DFT results

Compound & Space group & System & Method & Conduction band minimum below the vacuum level [eV] \\
\hline
Ba2Ge2MgO7 & P-421m & (100) surface plane, O termination above Ba, from the bulk band edges & DFT-HSE06 & 2.35 \\
Cl2KTl & R3m & (11-20) surface plane, 8.7 Å thin film & DFT-PBEsol & 1.69 \\